Within DFT-r2SCAN, In2B4PSb5 in Cm, #8 is found to have an average B-site bond length (4 nearest neighbors) of 2.327 angstrom.
Within DFT-r2SCAN, B8P5Sb3 in Pm, #6 is found to have an average B-site bond length (4 nearest neighbors) of 2.087 angstrom.
B2Al10AsP7Sb4 in Cm, #8 was studied in DFT-r2SCAN, where its average B-site bond length (4 nearest neighbors) equals 2.206 angstrom.